DFT results

Q: What does DFT-r2SCAN give for AuPtPd2Sc4 (R-3m, #166)?
A: The elastic tensor component C11 is 184 GPa, the elastic tensor component C12 is 99.9 GPa, the elastic tensor component C13 is 97.3 GPa, the elastic tensor component C33 is 184 GPa, the elastic tensor component C44 is 40.7 GPa and the elastic tensor component C14 is -3.2 GPa.

Q: What does DFT-r2SCAN give for antiperovskite AlGd3C?
A: The 1D u_rms(Gd) at 298 K is 0.099 Å, the 1D u_rms(Al) at 298 K is 0.102 Å and the 1D u_rms(C) at 298 K is 0.080 Å.

Task: estimate the DFT-PBEsol result for the ZnCoMn2 (110) surface (F-43m, #216) (6.0 Å thick layer) (remark: doubtful).
Answer: surface energy σ 2.54 J/m2

Q: What does r²SCAN+rVV10 give for Ga2Se2Te (R-3m, #166) (+0.5% (0001) biaxial strain)?
A: The lowest optical-branch frequency at the BZ center (negative for an imaginary mode) is -51.15 1/cm.